DFT results

* Ba4NiAgO8 (Cmmm): PBEsol+DMFT linear specific heat coefficient γ 3.85 mJ/(mol K²)
* PdNiAs (P-62m): PBEsol+DMFT linear specific heat coefficient γ 5.556 mJ/(mol K²)
* CaLaGaO4 (Pnma): DFT (r2SCAN) C_v(50 K) 22.4 J/(mol K), C_v(100 K) 62.3 J/(mol K), C_v(200 K) 115.5 J/(mol K), C_v(298 K) 140.7 J/(mol K), C_v(600 K) 164.5 J/(mol K), C_v(1000 K) 170.8 J/(mol K)
* Li2Ag2Al (C2/m): DFT (r2SCAN) E above hull 10 meV/atom, E_coh per atom 2.70 eV/atom, total density of states (TDOS) at E_F 0.33 per eV per atom, band value of the electronic specific heat coefficient 3.90 mJ/(mol K²), density 5.43 g/cm^3
* CuCd2InS4 (I-42m): r2SCAN+rVV10, harmonic, at constant volume C_V(298 K) from r2SCAN harmonic phonons 183.2 J/(mol K)
* LiCa2Pt4Ge3 (P-4m2): DFT (r2SCAN) E above hull 0.0 meV/atom, E_coh per atom 4.88 eV/atom, total density of states (TDOS) at E_F 0.51 per eV per atom, band value of the electronic specific heat coefficient 12.1 mJ/(mol K²), density 9.86 g/cm^3, heat of formation with spin-orbit effects included -0.850 eV/atom
* Y2Sn5 (Pmmn): DFT (r2SCAN) C_v(50 K) 84.0 J/(mol K), C_v(100 K) 140.0 J/(mol K), C_v(200 K) 164.5 J/(mol K), C_v(298 K) 170.1 J/(mol K), C_v(600 K) 173.6 J/(mol K), C_v(1000 K) 174.3 J/(mol K)
* YNbGe (P4/nmm): r2SCAN, harmonic ω_upper/ω_lower of the lowest phonon gap (r2SCAN, 1 if none) 1, zero-point energy (ZPE) calculated with r2SCAN 31.1 meV/atom, vib. entropy (298 K, r2SCAN) 96.9 J/(mol K)
* CuPt-ordered In0.5Ga0.5As: r2SCAN+rVV10 entropy of lattice vibrations at 50 K 10.6 J/(mol K), entropy of lattice vibrations at 100 K 27.0 J/(mol K), entropy of lattice vibrations at 200 K 53.6 J/(mol K), entropy of lattice vibrations at 298 K 71.8 J/(mol K), entropy of lattice vibrations at 600 K 105.6 J/(mol K), entropy of lattice vibrations at 1000 K 130.8 J/(mol K)
* Y6Rh5Ga (Immm): DFT (r2SCAN) E above hull 42 meV/atom, E_coh per atom 5.38 eV/atom, total density of states (TDOS) at E_F 0.49 per eV per atom, band value of the electronic specific heat coefficient 13.8 mJ/(mol K²), density 7.57 g/cm^3
* orthorhombic ZnAs: DFT (r2SCAN) entropy of lattice vibrations at 50 K 8.8 J/(mol K), entropy of lattice vibrations at 100 K 26.4 J/(mol K), entropy of lattice vibrations at 200 K 54.2 J/(mol K), entropy of lattice vibrations at 298 K 72.6 J/(mol K), entropy of lattice vibrations at 600 K 106.6 J/(mol K), entropy of lattice vibrations at 1000 K 131.8 J/(mol K)
* κ-phase Hf9W4Co: DFT (r2SCAN) E above hull 16 meV/atom, E_coh per atom 6.82 eV/atom, total density of states (TDOS) at E_F 0.93 per eV per atom, band value of the electronic specific heat coefficient 30.7 mJ/(mol K²), density 14.52 g/cm^3, heat of formation with spin-orbit effects included -0.114 eV/atom
* Ti12Zn3Ga (P4/mmm): DFT (r2SCAN) E above hull 16 meV/atom, E_coh per atom 4.14 eV/atom, total density of states (TDOS) at E_F 0.87 per eV per atom, band value of the electronic specific heat coefficient 32.6 mJ/(mol K²), density 5.40 g/cm^3
* SrRu2O8 (R-3): DFT (r2SCAN) entropy of lattice vibrations at 50 K 41 J/(mol K), entropy of lattice vibrations at 100 K 110 J/(mol K), entropy of lattice vibrations at 200 K 221 J/(mol K), entropy of lattice vibrations at 298 K 300 J/(mol K), entropy of lattice vibrations at 600 K 464 J/(mol K), entropy of lattice vibrations at 1000 K 596 J/(mol K)
* NiPdZnIn (F-43m): DFT (r2SCAN) E above hull 96 meV/atom, E_coh per atom 3.48 eV/atom, total density of states (TDOS) at E_F 0.43 per eV per atom, band value of the electronic specific heat coefficient 4.08 mJ/(mol K²), density 9.77 g/cm^3
* Nb2Co2AlBi (I-42d): DFT (r2SCAN) entropy of lattice vibrations at 50 K 11.4 J/(mol K), entropy of lattice vibrations at 100 K 45.6 J/(mol K), entropy of lattice vibrations at 200 K 116.4 J/(mol K), entropy of lattice vibrations at 298 K 168.0 J/(mol K), entropy of lattice vibrations at 600 K 267.6 J/(mol K), entropy of lattice vibrations at 1000 K 342.6 J/(mol K)
* BaY3Ru (Pmma): PBEsol+DMFT linear specific heat coefficient γ 9.785 mJ/(mol K²)
* CuAg2Zn6 (Cmmm): DFT (r2SCAN) E above hull 76 meV/atom, E_coh per atom 2.05 eV/atom, total density of states (TDOS) at E_F 0.25 per eV per atom, band value of the electronic specific heat coefficient 5.40 mJ/(mol K²), density 8.27 g/cm^3
* Co2Ru4Ni6Cu3 (C2/m): PBEsol+DMFT linear specific heat coefficient γ 79.75 mJ/(mol K²)
* WSi (P4/nmm): r2SCAN, harmonic ω_upper/ω_lower of the lowest phonon gap (r2SCAN, 1 if none) 1.3, zero-point energy (ZPE) calculated with r2SCAN 46.3 meV/atom, vib. entropy (298 K, r2SCAN) 48.8 J/(mol K)
* Sr6Zn2In (Immm): DFT (r2SCAN) E above hull 21 meV/atom, E_coh per atom 2.01 eV/atom, total density of states (TDOS) at E_F 0.63 per eV per atom, band value of the electronic specific heat coefficient 13.41 mJ/(mol K²), density 3.68 g/cm^3
* Sc5IrPt4 (P4/mmm): DFT (r2SCAN) E above hull 17 meV/atom, E_coh per atom 6.26 eV/atom, total density of states (TDOS) at E_F 0.49 per eV per atom, band value of the electronic specific heat coefficient 11.5 mJ/(mol K²), density 11.37 g/cm^3, heat of formation with spin-orbit effects included -1.240 eV/atom
* ordered W0.5Mo0.5N (P-6m2), at the lattice parameters of NbMoN2: PBEsol+DMFT linear specific heat coefficient γ 2.978 mJ/(mol K²)
* CoO2 (C2/m): r2SCAN+U+rVV10 entropy of lattice vibrations at 50 K 1.8 J/(mol K), entropy of lattice vibrations at 100 K 6.9 J/(mol K), entropy of lattice vibrations at 200 K 22.2 J/(mol K), entropy of lattice vibrations at 298 K 39.0 J/(mol K), entropy of lattice vibrations at 600 K 80.7 J/(mol K), entropy of lattice vibrations at 1000 K 116.4 J/(mol K)
* Ta2Mo (P4/mmm): PBEsol+DMFT linear specific heat coefficient γ 6.834 mJ/(mol K²)
* GeHfO3 (R3m): PET-OMAD-S (machine-learned potential) minimum optical phonon frequency ω_min at the Γ point (imaginary modes negative) 159.7 cm-1, average linear thermal expansion coefficient at 300 K 2.436 ppm/K, Grüneisen coefficient at a temperature of 300 K 0.348, heat capacity at constant pressure (300 K) 101.10 J/(mol K), absolute entropy at 298.15 K 116.70 J/(mol K)
* amorphous Co70B25Ga5: DFT (r2SCAN) (remark: a learned potential made the glass) vibrational entropy at 300 K 2.90 k_B per atom, ZPVE 51.6 meV/atom
* ordered Ba0.5Sr0.5CuO2 (Amm2): DFT (r2SCAN) entropy of lattice vibrations at 50 K 8.8 J/(mol K), entropy of lattice vibrations at 100 K 30.4 J/(mol K), entropy of lattice vibrations at 200 K 71.6 J/(mol K), entropy of lattice vibrations at 298 K 103.6 J/(mol K), entropy of lattice vibrations at 600 K 167.2 J/(mol K), entropy of lattice vibrations at 1000 K 216.8 J/(mol K)
* C13H9CoNO5 (C2/c): r2SCAN+rVV10 C_v(50 K) 61 J/(mol K), C_v(100 K) 122 J/(mol K), C_v(200 K) 209 J/(mol K), C_v(298 K) 290 J/(mol K), C_v(600 K) 473 J/(mol K), C_v(1000 K) 583 J/(mol K)
* GaV2O4 (I41/amd): r2SCAN+U E above hull 0.0 meV/atom, total density of states (TDOS) at E_F 0.13 per eV per atom, band value of the electronic specific heat coefficient 2.17 mJ/(mol K²), density 5.32 g/cm^3
* MgMoN2 (P63/mmc), at 12 GPa: PET-OMAD-S (machine-learned potential) absolute entropy at 298.15 K 44.60 J/(mol K)
* TbNiSb2(100) surface (P4/nmm), 4.3 Å thick film: PBEsol+DMFT linear specific heat coefficient γ 6.564 mJ/(mol K²)